DFT results

Calculations on F vacancy in Rb2Bi2(SeO3)3F2 (space group Cm) with r²SCAN with HSE06 band edges (remark: further charges may be stable) yield a ZPL energy for hole capture by the -1 charge state of 2.75 eV, a lattice relaxation energy for hole capture by the -1 charge state of 1.24 eV, an average phonon energy for hole capture in charge state -1 of 33 meV, a Huang–Rhys factor S (lower bound, hole capture, q = -1) of 37.5, a ΔEb (classical, nonradiative hole capture, q = -1) of 0.46 eV and an emission maximum assuming radiative hole capture by a center of charge -1 of 1.51 eV.
Calculations on a P substitutional on Se in barium triselenide (space group P-42_1m) (2c site (0, 0.5, 0.17)) with r²SCAN+rVV10 with HSE06 band edges yield a zero-phonon line (ZPL) for electron capture at q = 0 of 1.00 eV, a relaxation energy for electron capture in charge state 0 of 0.37 eV, a mean energy of the phonons coupled to electron capture by a center of charge 0 of 22 meV, a S (Huang–Rhys, lower bound) for e⁻ capture at q = 0 of 16.9, a classical barrier for nonradiative electron capture in the 0 charge state of 0.26 eV and a peak photon energy emitted if electron capture by the 0 charge state is radiative of 0.62 eV.
Calculations on O vacancy in YAG (Y3Al5O12) (space group Ia-3d) with r²SCAN with HSE06 band edges (remark: further charges may be stable) yield a ZPL energy for hole capture by the +1 charge state of 3.55 eV, a lattice relaxation energy for hole capture by the +1 charge state of 1.79 eV, an average phonon energy for hole capture in charge state +1 of 51 meV, a Huang–Rhys factor S (lower bound, hole capture, q = +1) of 34.9, a ΔEb (classical, nonradiative hole capture, q = +1) of 0.43 eV and an emission maximum assuming radiative hole capture by a center of charge +1 of 1.76 eV.
Calculations on an As-on-In antisite in indium aluminum arsenide (InAl2As3) (space group Cc) with r²SCAN+rVV10 with HSE06 band edges yield a zero-phonon line (ZPL) for electron capture at q = +1 of 1.18 eV, a relaxation energy for electron capture in charge state +1 of 0.19 eV, a mean energy of the phonons coupled to electron capture by a center of charge +1 of 29 meV, a S (Huang–Rhys, lower bound) for e⁻ capture at q = +1 of 6.7, a classical barrier for nonradiative electron capture in the +1 charge state of 1.24 eV and a peak photon energy emitted if electron capture by the +1 charge state is radiative of 0.98 eV.
With r²SCAN with HSE06 band edges, we obtain for Ge on P's site in Zn7P10 (space group Fdd2) (site 16b at 0.05 0.37 0.6) a zero-phonon line (ZPL) for electron capture at q = 0 of 1.52 eV, a relaxation energy for electron capture in charge state 0 of 0.20 eV, a mean energy of the phonons coupled to electron capture by a center of charge 0 of 23 meV, a S (Huang–Rhys, lower bound) for e⁻ capture at q = 0 of 8.9, a classical barrier for nonradiative electron capture in the 0 charge state of 2.12 eV and a peak photon energy emitted if electron capture by the 0 charge state is radiative of 1.32 eV.
With r²SCAN with HSE06 band edges, we obtain for a vacant Y site in Y6SeO12 (space group R-3) a zero-phonon line (ZPL) for electron capture at q = -2 of 1.81 eV, a relaxation energy for electron capture in charge state -2 of 1.26 eV, a mean energy of the phonons coupled to electron capture by a center of charge -2 of 49 meV, a S (Huang–Rhys, lower bound) for e⁻ capture at q = -2 of 25.8 and a classical barrier for nonradiative electron capture in the -2 charge state of 0.06 eV.
Calculations on a Pr substitutional on W in tungsten disulphide (space group P-6m2) (at (0, 0, 0), Wyckoff 1a) with r²SCAN+rVV10 with HSE06 band edges (remark: further charges may be stable) yield a zero-phonon line (ZPL) for electron capture at q = 0 of 1.40 eV, a relaxation energy for electron capture in charge state 0 of 0.03 eV, a peak photon energy emitted if electron capture by the 0 charge state is radiative of 1.37 eV and a full width at half maximum of the emission band at room temperature for electron capture at charge 0 of 0.09 eV.
Calculations on a Sb substitutional on Mo in molybdic oxide (space group Pna2_1) with r²SCAN with HSE06 band edges yield a zero-phonon line (ZPL) for electron capture at q = 0 of 2.00 eV, a relaxation energy for electron capture in charge state 0 of 1.14 eV, a mean energy of the phonons coupled to electron capture by a center of charge 0 of 50 meV, a S (Huang–Rhys, lower bound) for e⁻ capture at q = 0 of 22.5, a classical barrier for nonradiative electron capture in the 0 charge state of 0.16 eV and a peak photon energy emitted if electron capture by the 0 charge state is radiative of 0.86 eV.
Calculations on a Se-on-Zn antisite in magnesium zinc selenide (MgZn2Se3) (space group Cc) (at (0.0, 0.42, 0.0), Wyckoff 4a) with r²SCAN with HSE06 band edges yield a ZPL energy for hole capture by the -1 charge state of 1.89 eV, a lattice relaxation energy for hole capture by the -1 charge state of 0.83 eV, an average phonon energy for hole capture in charge state -1 of 15 meV, a Huang–Rhys factor S (lower bound, hole capture, q = -1) of 56.1, a ΔEb (classical, nonradiative hole capture, q = -1) of 0.34 eV and an emission maximum assuming radiative hole capture by a center of charge -1 of 1.06 eV.
Calculations on a Sn substitutional on Al in Al7BN8 (space group Cm) (4b position, fractional coordinates 0.34, 0.24, 0.17) with r²SCAN with HSE06 band edges yield a ZPL energy for hole capture by the 0 charge state of 3.88 eV, a lattice relaxation energy for hole capture by the 0 charge state of 1.28 eV, an average phonon energy for hole capture in charge state 0 of 71 meV, a Huang–Rhys factor S (lower bound, hole capture, q = 0) of 18.0, a ΔEb (classical, nonradiative hole capture, q = 0) of 1.32 eV and an emission maximum assuming radiative hole capture by a center of charge 0 of 2.60 eV.
With r²SCAN+rVV10 with HSE06 band edges, we obtain for a S-on-Ge antisite in Ge2SiS4 (space group P2_1/c) (4e site (0.03, 0.17, 0.28)) a ZPL energy for hole capture by the -1 charge state of 1.57 eV, a lattice relaxation energy for hole capture by the -1 charge state of 1.38 eV, an average phonon energy for hole capture in charge state -1 of 11 meV, a Huang–Rhys factor S (lower bound, hole capture, q = -1) of 130.4 and a ΔEb (classical, nonradiative hole capture, q = -1) of 0.01 eV.
With r²SCAN with HSE06 band edges, we obtain for Mg vacancy in Mg2SeS (space group P3m1) (site 1a at 0 0 0) a zero-phonon line (ZPL) for electron capture at q = -1 of 1.71 eV, a relaxation energy for electron capture in charge state -1 of 0.55 eV, a mean energy of the phonons coupled to electron capture by a center of charge -1 of 35 meV, a S (Huang–Rhys, lower bound) for e⁻ capture at q = -1 of 16.0, a classical barrier for nonradiative electron capture in the -1 charge state of 0.61 eV and a peak photon energy emitted if electron capture by the -1 charge state is radiative of 1.16 eV.
With r²SCAN+rVV10 with HSE06 band edges, we obtain for a vacant S site in Ba2GeSb4S10 (space group P4_2/mbc) (atomic position 16i: 0.02, 0.32, 0.13) (remark: further charges may be stable) a zero-phonon line (ZPL) for electron capture at q = +2 of 1.18 eV, a relaxation energy for electron capture in charge state +2 of 0.66 eV, a mean energy of the phonons coupled to electron capture by a center of charge +2 of 21 meV, a S (Huang–Rhys, lower bound) for e⁻ capture at q = +2 of 31.0, a classical barrier for nonradiative electron capture in the +2 charge state of 0.10 eV and a peak photon energy emitted if electron capture by the +2 charge state is radiative of 0.52 eV.
Calculations on a C substitutional on N in barium diazide (space group P2_1/m) (2e site (0.35, 0.25, 0.89)) with r²SCAN with HSE06 band edges yield a zero-phonon line (ZPL) for electron capture at q = 0 of 3.49 eV, a relaxation energy for electron capture in charge state 0 of 0.85 eV, a mean energy of the phonons coupled to electron capture by a center of charge 0 of 51 meV, a S (Huang–Rhys, lower bound) for e⁻ capture at q = 0 of 16.7, a classical barrier for nonradiative electron capture in the 0 charge state of 2.05 eV and a peak photon energy emitted if electron capture by the 0 charge state is radiative of 2.64 eV.
With r²SCAN with HSE06 band edges, we obtain for a vacant Ca site in calcium gallium sulfide (space group Fddd) (8b position, fractional coordinates 0.12, 0.12, 0.62) (remark: further charges may be stable) a zero-phonon line (ZPL) for electron capture at q = +2 of 2.80 eV, a relaxation energy for electron capture in charge state +2 of 1.21 eV, a mean energy of the phonons coupled to electron capture by a center of charge +2 of 24 meV, a S (Huang–Rhys, lower bound) for e⁻ capture at q = +2 of 50.4, a classical barrier for nonradiative electron capture in the +2 charge state of 0.52 eV and a peak photon energy emitted if electron capture by the +2 charge state is radiative of 1.59 eV.
Calculations on a La-on-Nb antisite in scheelite lanthanum orthoniobate with r²SCAN with HSE06 band edges (remark: further charges may be stable) yield a zero-phonon line (ZPL) for electron capture at q = -1 of 4.39 eV.